{"formula": "amorphous Si–Se (48 at.% Si and 52 at.% Se)", "xc": "r²SCAN+rVV10", "remark": "a learned potential made the glass", "constant-volume specific heat (harmonic approximation, 500 K) [J/(g K)]": 0.433, "constant-volume specific heat (harmonic approximation, 600 K) [J/(g K)]": 0.440}